Computed values

| formula | method | remark | vibrational contribution to the entropy at 300 K [k_B per atom] | energy of zero-point motion [meV per atom] |
|---|---|---|---|---|
| amorphous Si75Y25 oxynitride with 40% N | r2SCAN+rVV10 | a learned potential made the glass | 1.71 | 97.1 |